Simulation summary

crystal & space group & system & theory & E$_{vac}$ − E$_{VBM}$ [eV] \\
\hline
Ca$_{2}$Sr$_{2}$As$_{2}$O & I4/mmm & (116) surface, top layer half a layer of Ca, then As, from the bulk band edges & HSE06 & 3.4 \\
ReAcMgO$_{6}$ & P312 & (11$\bar{2}$0) surface, 10.5 Å film & HSEsol & 7.2 \\
NH$_{4}$AgMoS$_{4}$ & I$\bar{4}$ & (100) surface, top layer S, then S and H, from the bulk band edges & r2SCAN+rVV10 & 6.1 \\
V$_{2}$TaRbO$_{8}$ & Pnma & (100) surface, top layer O, then 2 O, from the bulk band edges & r²SCAN & 8.1 \\
BaCo$_{2}$As$_{2}$O$_{8}$ & R$\bar{3}$ & (01$\bar{1}$2) surface, top layer O, then Co, from the bulk band edges & r2SCAN+U & 6.3 \\
cubic ZrSrO$_{3}$ & - & (210) surface, top layer SrO, then ZrO$_{2}$, from the bulk band edges & HSE06 & 4.9 \\
CuAu-I In$_{0.5}$Al$_{0.5}$As & - & (112) surface & r²SCAN & 5.4 \\
Al$_{5}$C$_{3}$N & P6$_{3}$mc & (10$\bar{1}$0) surface, top layer Al$_{3}$CN, then Al$_{4}$C$_{4}$, from the bulk band edges & HSE06 & 4.5 \\
Bi$_{3}$AgO$_{6}$ & P2/m & (10$\bar{1}$) surface, top layer half a layer of Bi, then 2 O, from the bulk band edges & HSE06 & 6.0 \\
SrBON & P2$_{1}$/c & (011) surface, top layer SrN, then SrO, from the bulk band edges & HSE06 & 4.4 \\
LaP2 & Cc & (010) surface, ending in P over La, from the bulk band edges & HSE06 & 3.9 \\
InAlP2 & P-4m2 & (100) surface, ending in AlP over InP, from the bulk band edges & HSE06 & 5.9 \\
BaCO3 & Pmmn & (100) surface & r²SCAN & 4.7 \\
Na2Mg2FeH8 & Pbam & (110) surface, ending in H over 2 Na, from the bulk band edges & HSE06 & 4.5 \\
NbLiRb$_{2}$S$_{4}$ & P$\bar{1}$ & (001) surface, top layer Rb, then S, from the bulk band edges & HSE06 & 5.0 \\
Be$_{4}$TeO$_{7}$ & F$\bar{4}$3m & (110) surface, top layer half a layer of Be$_{2}$O$_{4}$, then Be$_{2}$TeO$_{3}$, from the bulk band edges & HSE06 & 9.5 \\
PdNaKS$_{2}$ & Cmc2$_{1}$ & (010) surface, 22.0 Å film & HISS & 4.6 \\